We ran PET-OMAD-S (machine-learned potential) on monoclinic Sr5AsP7 [#8] and found that its cell volume (26 atoms) is 658.6 Å³.

We ran r2SCAN on triclinic La3Re2O9 [#2] and found that its unit-cell volume is 389.8 Å³ and its number of atoms in the cell is 28.

We ran PBE on rock-salt BaS [Fm-3m] and found that its volume of the unit cell (Z = 4) is 267.5 Å³ and its volume per atom is 33.44 Å³.

We ran PBE on B1 tantalum carbide and found that its unit cell volume is 89.60 Å³, its number of formula units Z is 4 and its volume per atom is 11.20 Å³.

We ran EAM (force field) on CuCo2Ni [P4/mmm] and found that its unit cell volume (Z = 1) is 44.92 Å³ and its volume per atom is 11.23 Å³.

We ran SevenNet-0 (machine-learned potential) on triclinic AlGa3Si4O14 [#1] and found that its unit cell volume is 249.7 Å³ and its number of formula units Z is 1.

We ran PBEsol+D3 on tetragonal Ba4CaO5 [#87] and found that its unit cell volume is 379.9 Å³ and its number of formula units Z is 2.

We ran PBE+D3(BJ) on trigonal ordered TiS0.5Se1.5 [#156] and found that its unit-cell volume (6 atoms) is 119.4 Å³.

When cubic GeCr2O4 [#227] is calculated with PBE (remark: not the ground state), the unit cell volume (Z = 8) is 654.3 Å³.

When monoclinic LiOH·H2O [#8] is calculated with r2SCAN+rVV10, the unit cell volume is 89.04 Å³, the number of atoms in the cell is 12 and the volume per atom is 7.420 Å³.

We ran r2SCAN+rVV10 on monoclinic Y2HfGeO7 [#8] and found that its volume of the conventional unit cell is 538.9 Å³ and its number of atoms in the cell is 44.

We ran r2SCAN on triclinic PbAlF7 [#2] and found that its volume of the conventional unit cell is 212.2 Å³ and its number of atoms in the cell is 18.

When triclinic NbSb3O7 [#2] is calculated with HSE06, the unit cell volume is 350.7 Å³ and the number of formula units Z is 2.

We ran PBEsol on VNi5 [Cmmm] and found that its conventional cell volume (12 atoms) is 127.5 Å³ and its volume per atom is 10.62 Å³.

We ran r2SCAN on KLi2F3 [I4/mmm] and found that its volume of the conventional unit cell is 135.3 Å³ and its number of atoms in the cell is 12.

We ran r2SCAN on triclinic CrReO6 [#1] and found that its unit cell volume (8 atoms) is 105.6 Å³.

We ran r2SCAN+U on triclinic Li4Fe2Cr3Ti3O16 [#1] and found that its unit cell volume (Z = 1) is 280.3 Å³ and its volume per atom is 10.01 Å³.

When tetragonal BiCoGaO6 [#102] is calculated with r2SCAN+U+rVV10, the conventional cell volume (Z = 2) is 190.6 Å³.

When trigonal In3GaAl2N6 [#156] is calculated with AM05, the unit cell volume is 156.9 Å³ and the number of formula units Z is 1.

When rhombohedral lanthanum scandate [#148] is calculated with LDA, the unit cell volume (hexagonal axes, Z = 6) is 410.9 Å³ and the volume per atom is 13.70 Å³.

When triclinic Al8SnGe7O28 [#1] is calculated with HSE06, the volume of the conventional unit cell is 516.6 Å³, the number of formula units Z is 1 and the volume per atom is 11.74 Å³.

When triclinic Ba4MnNi3As4N2 [#1] is calculated with PBEsol, the volume of the conventional unit cell is 282.8 Å³ and the number of atoms in the cell is 14.

When trigonal Ti4Pt2B9 [#156] is calculated with PBEsol, the volume of the unit cell (Z = 2) is 278.7 Å³ and the volume per atom is 9.290 Å³.

We ran Tersoff (force field) on rhombohedral GeSi6 [#160] and found that its conventional cell volume (hexagonal axes, 42 atoms) is 855.9 Å³.